Calculated properties

- rock-salt PbTe (Fm-3m): GFN1-xTB (tight binding) volume of the unit cell (Z = 4) 240.8 Å³
- YTe (P63/mmc): r²SCAN volume of the unit cell (Z = 4) 235.2 Å³
- Al3Os (P63/mmc): GGA-PBE volume of the unit cell (8 atoms) 125.5 Å³, volume per atom 15.69 Å³
- AlCu2S3 (Cm): MACE-MPA-0 (machine-learned potential) volume of the unit cell 221.7 Å³, number of formula units Z 2, volume per atom 18.47 Å³
- S2W (P63/mmc): GFN1-xTB (tight binding) volume of the unit cell (6 atoms) 102.5 Å³
- Ba6Bi3KMgTe3 (R3): r2SCAN+rVV10 volume of the unit cell (hexagonal axes, Z = 3) 1734 Å³, volume per atom 41.29 Å³
- GeSi (R3): GGA-PBE volume of the unit cell (hexagonal axes) 474.4 Å³, number of atoms in the cell 24, volume per atom 19.77 Å³
- Al2InO6Sc (R3): GGA-PBEsol volume of the unit cell (hexagonal axes, 30 atoms) 299.7 Å³
- hexagonal close-packed Ag: revPBE+D3(BJ) volume of the unit cell (2 atoms) 33.07 Å³, volume per atom 16.54 Å³
- CaO16Zn7 (R-3): r2SCANh volume of the unit cell (hexagonal axes) 716.4 Å³, number of formula units Z 3
- Cu2SiTe3 (Imm2): PET-OMAD-S (machine-learned potential) volume of the unit cell (Z = 2) 307.2 Å³
- AgAl3Co3Cu (P4mm): MACE-MPA-0 (machine-learned potential) volume of the unit cell 104.2 Å³, number of atoms in the cell 8, volume per atom 13.02 Å³
- Ba2InSe5Y (Cmc21): r²SCAN volume of the unit cell 1094 Å³, number of formula units Z 4
- S5SeZn6 (P3m1): PET-MAD-S 1.6 (machine-learned potential) volume of the unit cell 241.4 Å³, number of atoms in the cell 12
- Mn7O12Zr (Immm): r²SCAN volume of the unit cell 402.4 Å³, number of atoms in the cell 40
- Co2LiO6V (C2/m): PBE+U volume of the unit cell 210.0 Å³, number of formula units Z 2
- Pb2CdBr6 (P3m1): rev-vdW-DF2 volume of the unit cell 296.8 Å³, number of formula units Z 1
- AlGaTi2 (P4/mmm): r²SCAN volume of the unit cell 62.84 Å³, number of atoms in the cell 4
- MnOsSi2 (P21): r²SCAN volume of the unit cell 103.4 Å³, number of formula units Z 2
- Sc7Zr8Al5 (P4/m): r²SCAN volume of the unit cell 422.6 Å³, number of atoms in the cell 20
- TeZn (F-43m): PET-MAD-S 1.6 (machine-learned potential) volume of the unit cell (8 atoms) 228.2 Å³
- MoGa26As27 (F-43m): r²SCAN volume of the unit cell (Z = 4) 4925 Å³
- B4HfV2 (Immm): r²SCAN volume of the unit cell (14 atoms) 132.2 Å³
- GeMnNd (P4/nmm): r²SCAN volume of the unit cell (Z = 2) 130.0 Å³
- CaCu2S4Si (I-42m): r²SCAN volume of the unit cell 313.3 Å³, number of atoms in the cell 16
- S4Sn3 (R-3m): r2SCAN+rVV10 volume of the unit cell (hexagonal axes) 548.7 Å³, number of formula units Z 3
- BiLi (P4/mmm): PBE+D3 volume of the unit cell 46.00 Å³, number of atoms in the cell 2
- Cs2CuAuO4 (Amm2): r²SCAN volume of the unit cell 374.9 Å³, number of atoms in the cell 16
- Cu5Zn6 (Immm): GGA-PBEsol volume of the unit cell 282.3 Å³, number of formula units Z 2
- MoS2Se2W (Pm): PET-OMat-S+D3(BJ) (machine-learned potential) volume of the unit cell 111.7 Å³, number of formula units Z 1, volume per atom 18.61 Å³
- Mo2SSe3 (P-3m1): PET-OMat-S+D3(BJ) (machine-learned potential) volume of the unit cell 230.1 Å³, number of atoms in the cell 12, volume per atom 19.17 Å³
- L12 AlPt3: SevenNet-0 (machine-learned potential) volume of the unit cell (4 atoms) 60.44 Å³